| formula | symmetry | method | volume of the conventional unit cell [Å³] | number of atoms in the cell |
|---|---|---|---|---|
| monoclinic LiCrP$_{2}$S$_{6}$ | C2/c | r2SCAN+rVV10 | 816.4 | 40 |
| tetragonal ordered Na$_{0.5}$Li$_{0.5}$In$_{0.5}$Ga$_{0.5}$S$_{2}$ | I$\bar{4}$ | MACE-MPA-0 (machine-learned potential) | 385.7 | 16 |